Computed values

Compound & Symmetry & Functional & Colour CIELAB (L*) & Colour CIELAB (a*) & Colour CIELAB (b*) & Colour CIELAB (C*) \\
\hline
Ir$_{3}$NiSr$_{2}$As$_{4}$ & P$\bar{4}$m2, tetragonal & r²SCAN & 72 & 4 & 5 & 7 \\
ZnCuV & Cmme, orthorhombic & r²SCAN & 83 & -2 & 4 & 5 \\